First-principles data

Compound, Space group, measured, Theory, r²SCAN bandgap including SOC [eV]
Cu2Se, P43212, "Cu2Se (α, Fm-3m): band gap = 1.25 eV", r2SCAN + spin-orbit coupling, 0.56